Computed values

At the DFT-r2SCAN level, rhombohedral RbAuH2 (R-3m) shows a unit cell volume (hexagonal axes) of 298.2 Å³ and a number of atoms in the cell of 12.

At the DFT-PBE level, YIn3N4 (Cmmm) shows a cell volume (16 atoms) of 215.7 Å³ and a volume per atom of 13.48 Å³.

At the r²SCAN+rVV10 level, FePt (Pmma) shows a cell volume V of 54.80 Å³ and a number of atoms in the cell of 4.

At the DFT-r2SCAN level, rhombohedral Ni2PtSi4 (R-3m) shows a unit cell volume (hexagonal axes, Z = 3) of 285.0 Å³ and a volume per atom of 13.57 Å³.

According to MACE-MPA-0 (machine-learned potential), Sr3ZrSn2O9 (Cmmm) has a unit cell volume of 425.3 Å³, a number of atoms in the cell of 30 and a volume per atom of 14.18 Å³.

At the DFT-PBEsol level, rhombohedral Mg2Zn2Te3Se (R3m) shows a unit-cell volume (hexagonal axes, 24 atoms) of 695.6 Å³ and a volume per atom of 28.98 Å³.

According to DFT-r2SCAN, cubic Sc3CSb (Pm-3m) has a unit cell volume of 91.95 Å³ and a number of atoms in the cell of 5.

At the DFT-PBEsol level, Ga3PAs2 (P3m1) shows a unit cell volume (6 atoms) of 130.7 Å³ and a volume per atom of 21.78 Å³.

According to r²SCAN+rVV10, Cs2HgSnSe4 (I-42m) has a volume of the unit cell of 526.4 Å³, a number of formula units Z of 2 and a volume per atom of 32.90 Å³.

According to BLYP, SrPd2As2 (I4/mmm) has a cell volume of 222.0 Å³ and a number of formula units Z of 2.

According to DFT-PBEsol, orthorhombic GaInAlN3 (Imm2) has a conventional cell volume of 122.3 Å³, a number of atoms in the cell of 12 and a volume per atom of 10.19 Å³.

At the PET-OMat-S (machine-learned potential) level, tetragonal PtTeO (P4/mmm) shows a volume of the conventional unit cell of 53.02 Å³ and a number of atoms in the cell of 3.

According to DFT-HSE06, trigonal Mg2Fe2Tc2O9 (P-3c1) has a volume of the conventional unit cell of 310.5 Å³, a number of formula units Z of 2 and a volume per atom of 10.35 Å³.

According to DFT-PBEsol, monoclinic Hf3NbO8 (P2/m) has a cell volume (12 atoms) of 146.4 Å³.

According to DFT-r2SCAN, orthorhombic Nb4Mo3Ir (Pmmm) has a unit cell volume of 132.4 Å³, a number of atoms in the cell of 8 and a volume per atom of 16.55 Å³.

According to EAM (force field), monoclinic Fe3Au8 (C2/m) has a unit cell volume (Z = 2) of 338.1 Å³ and a volume per atom of 15.37 Å³.

At the GAM level, tetragonal Mn4Co5 (I4/mmm) shows a unit-cell volume (18 atoms) of 227.6 Å³ and a volume per atom of 12.64 Å³.

At the r²SCAN+U level, tetragonal ZnMnF4 (I4_1md) shows a conventional cell volume of 296.4 Å³ and a number of formula units Z of 4.

At the MACE-MPA-0 (machine-learned potential) level, H-phase Ti2SC shows a unit cell volume of 100.6 Å³ and a number of atoms in the cell of 8.

At the r²SCAN+rVV10 level, tetragonal Sr2LaO3 (I4/mmm) shows a unit cell volume of 202.6 Å³ and a number of formula units Z of 2.

According to MACE-MPA-0 (machine-learned potential), alpha-quartz-type GaAsO4 (P3121) has a cell volume of 272.6 Å³ and a number of atoms in the cell of 18.

At the DFT-PBE level, tetragonal Pb2AlTaO6 (P4/mmm) shows a volume of the unit cell of 125.5 Å³ and a number of atoms in the cell of 10.

According to DFT-r2SCAN, tetragonal ScInN2 (P4/mmm) has a unit-cell volume of 48.48 Å³ and a number of formula units Z of 1.

At the DFT-PBE level, trigonal Al3PAsSb (P3m1) shows a cell volume (Z = 1) of 148.0 Å³.

At the DFT-r2SCAN level, tetragonal AgTa2O6 (P4/mmm) shows a cell volume of 121.8 Å³ and a number of formula units Z of 1.

According to SCAN, cubic Ca2LaFeO6 (Fm-3m) (remark: not the ground state) has a unit cell volume (Z = 4) of 545.5 Å³ and a volume per atom of 13.64 Å³.

According to DFT-r2SCAN, tetragonal Zr2PtCo3Si4 (P-4m2) has a conventional cell volume of 139.0 Å³ and a number of formula units Z of 1.

According to r²SCAN+D3(BJ), tetragonal LaAgF4 (P4/mmm) has a unit cell volume of 94.51 Å³ and a number of formula units Z of 1.

At the MACE-MPA-0+D3(BJ) (machine-learned potential) level, K2CdTiO4 (I-4) shows a unit cell volume (Z = 2) of 286.2 Å³.

According to r²SCAN-L, trigonal GaAl2BAs4 (P3m1) has a unit cell volume of 165.3 Å³, a number of formula units Z of 1 and a volume per atom of 20.66 Å³.

According to DFT-r2SCAN, monoclinic Hf2Cr3Fe (C2/m) has a volume of the conventional unit cell (Z = 2) of 181.9 Å³.

At the DFT-r2SCAN level, trigonal WMoO6 (P3m1) shows a cell volume V of 339.0 Å³ and a number of formula units Z of 3.